First-principles data

We ran r2SCAN meta-GGA on C2 Mg1 O6 Ra1 (R-3m, #166) and found that its in-plane (ab) electron effective mass is 0.90 m_e and its electron effective mass along [001] is 1.1 m_e.

We ran r2SCAN meta-GGA on Mg1 O6 V2 (Amm2, #38) and found that its effective electron mass in the b direction is 1.7 m_e, its electron effective mass along a is 1.7 m_e and its electron effective mass along [001] is 19 m_e.